Calculated properties

film of Au(100) on Pb2O3(10-1) by r2SCAN+rVV10 with HSE06 band edges (remark: this method failed a lab check: a barrier's change between two metals on one substrate) -> electron barrier 0.576 eV, hole barrier 1.41 eV
film of Hf(0001) on hexagonal MoTe2(0001) by r2SCAN+rVV10 with HSE06 band edges (remark: this method failed a lab check: a barrier's change between two metals on one substrate) -> electron barrier 0.50 eV, hole barrier 0.71 eV
Ge(110)–ZrRu interface by r2SCAN with HSE06 band edges (remark: this method failed its lab check) -> electron barrier 0.58 eV, hole barrier 0.07 eV
CdZnTe2(110)–Pd interface by r2SCAN with HSE06 band edges (remark: this method failed a lab check: a barrier's change between two contacts on one III–V crystal; this method failed a lab check: a barrier's change between two nitrides or other such compounds on Si or Ge) -> electron barrier 0.642 eV, hole barrier 0.835 eV